Computed values

Na2Mn3Br6Cl2 (space group R-3m) by r²SCAN+U+rVV10 => hull distance 30 meV atom⁻¹, calculated density 3.56 g/cm³
ScNiGa2/AlN(0001) metal-semiconductor junction by DFT (r2SCAN) => γ_int 0.96 J/m^2
Ba2TiSnO6 (space group P4/mmm) by hybrid DFT (HSE06) => calculated minimum direct band gap 3.424 eV
NaCaSiO3(OH) (space group P21), La on Ca's site by r²SCAN with HSE06 band edges (remark: further charges may be stable) => number of unpaired electrons in the +1 charge state 0.00, number of unpaired electrons in the 0 charge state 1
Ba4Zr3O10 (space group #139) by hybrid DFT (HSE06) => calculated min. direct gap 4.90 eV
BaZrAu2Ga2 (space group #38) by hybrid DFT (HSE06) => calculated electronic band gap 0.00 eV
Sr4Se3S (space group #166), selenium vacancy (V_Se), Wyckoff 6c, x = 0, y = 0, z = 0.25, in the chemical potential limit that most favors the defect by r²SCAN+rVV10 with HSE06 band edges (remark: further charges may be stable) => formation energy with the Fermi level at midgap -0.57 eV
NbSeO5 (space group P1) by r²SCAN and r²SCAN+rVV10 => maximum Pockels coefficient r_max 33.7 pm/V, maximum electro-optic figure of merit n³r 361 pm/V, max. EO figure of merit n³r/εr (εr parallel to the field) 12.4 pm/V